r²SCAN predicts that La12Ru2Pt5 [C2/m] has a total spin magnetization with SOC of 0.71 μB per formula unit.
r²SCAN predicts that Pt1 Rh1 Si2 Sr1 [I-4m2] has an intraband plasma frequency of 4.12 eV, a √⟨v_F²⟩ of 4.33 ×10⁵ m/s, a product of resistivity and mean free path of 14.6 ×10⁻¹⁶ Ω m², an ωp,min of 4.01 eV, a maximum plasma energy ħω_p of 4.33 eV and a ρλ product along the best axis of 13.8 ×10⁻¹⁶ Ω m².
r2SCAN+rVV10 predicts that Br4 Cr1 Li1 [P2/m] has a formation energy from the elements of -1.28 eV per atom.
HSE06 + SOC predicts that electrons in tialite (aluminium titanate) has a thermoelectric power at 600 K and a carrier density of 1e+18 cm⁻³ of -736 uV/K, a thermoelectric power at 600 K and a carrier density of 1e+19 cm⁻³ of -538 uV/K, a thermoelectric power at 600 K and a carrier density of 1e+20 cm⁻³ of -344 uV/K and a thermoelectric power at 600 K and a carrier density of 1e+21 cm⁻³ of -176 uV/K.
r2SCAN + SOC predicts that electrons in CdSiN2 [I-42d] has a maximum PF/τ at 300 K of 2.3 ×10¹⁰ W/(m K² s), a maximum PF/τ at 600 K of 6.3 ×10¹⁰ W/(m K² s) and a maximum PF/τ at 900 K of 11 ×10¹⁰ W/(m K² s).
r²SCAN gives Ca3 Ir8 La1 [P3m1] (remark: metallic, and in good metals electrons carry most of the heat) a ratio of bulk modulus to shear modulus of 2.49, a longitudinal wave velocity of 4.53 km s⁻¹, a shear wave velocity of 2.32 km s⁻¹, an average sound velocity of 2.59 km s⁻¹, a T_Debye of 294 K and a minimum phonon thermal conductivity of 0.74 W/(m·K).
r2SCAN + SOC gives H9 Li5 Pt2 [I4/mcm] (remark: The undoped crystal's own electrons and holes change the coefficient by 10 μV/K or more up to 10¹⁹ per cm³ at 300 K, up to 10²⁰ at 600 K and up to 10²⁰ at 900 K, and the second set's often at heavier doping and lower temperature too. Those values, of which some even have their sign reversed, hang on the gap, and on giving electrons and holes the same relaxation time. r2SCAN usually makes a gap too narrow. HSE06 gives these bands a gap of 0.78 eV) an intrinsic electrical conductivity divided by the relaxation time at 300 K of 0.071 ×10¹⁸ per Ω m s, an intrinsic electrical conductivity divided by the relaxation time at 600 K of 0.89 ×10¹⁸ per Ω m s and an intrinsic electrical conductivity divided by the relaxation time at 900 K of 2.6 ×10¹⁸ per Ω m s.
r2SCAN+rVV10 predicts that Hg1 I6 In2 K2 [P-1] has an avg. Bader charge (K) of 0.85 e, an avg. Bader charge (Hg) of -0.05 e, an avg. Bader charge (In) of 0.91 e and an avg. Bader charge (I) of -0.58 e.
N12 predicts that C2 Cr2 Sr1 [I4/mmm] ((001) biaxial strain, ε = +1%) (remark: without LO-TO splitting) has a top zone-centre optical mode of 625 cm⁻¹.
r2SCAN shifted to the HSE06 gap gives Am1 Ba1 O8 P2 [C2/c] a refractive index in the long-wavelength limit of 1.96, a clamped-ion dielectric permittivity ε(∞) of 3.83, a real part of the complex refractive index at 589 nm of 2.26, a Δn (long-wavelength limit) of 0.135, a birefringence value (Δn) at λ = 589 nm of 0.397 and a direct-transition absorption onset at α = 1 × 10⁴ cm⁻¹ of 2.11 eV.
r2SCAN + SOC predicts that holes in Ag2HfAs2O6 [C2/m] has a thermoelectric power at 300 K and a carrier density of 1e+18 cm⁻³ of 505 uV/K, a thermoelectric power at 300 K and a carrier density of 1e+19 cm⁻³ of 310 uV/K, a thermoelectric power at 300 K and a carrier density of 1e+20 cm⁻³ of 134 uV/K and a thermoelectric power at 300 K and a carrier density of 1e+21 cm⁻³ of 43 uV/K.
r2SCAN+rVV10 gives Ba2 La2 O1 Sb2 [I4/mmm] an unscreened Drude plasma energy of 2.30 eV, a minimum unscreened plasma energy over polarizations of 1.11 eV, a lowest bulk plasmon energy of 10.41 eV, a solar absorptivity of the opaque material of 67 %, a T_lum (film thickness 10 nm) of 45 % and a width of the hyperbolic region of 0.00 eV.